| Crystal | Symmetry | Functional | Result |
|---|---|---|---|
| Y3Co2Sn3 | C2/m | MACE-MPA-0 (machine-learned potential) | volume of the conventional unit cell (16 atoms) 358.9 Å³ |
| RuO₂ (ruthenium dioxide) | P4₂/mnm | optB88-vdW | volume of the conventional unit cell 64.12 Å³; number of formula units Z 2; volume per atom 10.69 Å³ |
| LiSrMgGaS₄ | I4̄ | r2SCAN meta-GGA | volume of the conventional unit cell (16 atoms) 345.4 Å³ |
| Nb₂MoAu₂ | I4/mmm | DFT (PBEsol) | volume of the conventional unit cell (Z = 2) 167.4 Å³ |
| Ga4Al2N3P3 | P3m1 | DFT (PBEsol) | volume of the conventional unit cell 181.6 Å³; number of formula units Z 1 |
| LiIn | Fd3̄m | MS2 | volume of the conventional unit cell (16 atoms) 312.8 Å³ |
| In5Ga2As3Bi4 | R3m | AM05 | volume of the conventional unit cell (hexagonal axes, Z = 3) 1375 Å³ |
| InAl₂TiO₆ | P1̄ | r2SCAN+U | volume of the conventional unit cell 226.0 Å³; number of atoms in the cell 20 |
| Ca₄Au₃Bi | Pmm2 | r2SCAN+rVV10 | volume of the conventional unit cell 213.0 Å³; number of formula units Z 1; volume per atom 26.63 Å³ |
| AgVCl6 | P42/m | r2SCAN+rVV10 | volume of the conventional unit cell (16 atoms) 368.5 Å³ |
| SrMg₂Tl | P4/mmm | DFT (PBEsol) | volume of the conventional unit cell 115.0 Å³; number of atoms in the cell 4 |
| MnB | I41/amd | PET-OMat-S (machine-learned potential) | volume of the conventional unit cell (Z = 8) 133.0 Å³ |